DFT results

[r2SCAN] intermetallic SrCa4Mg2 (Cmmm): formation energy = 0.0 eV atom⁻¹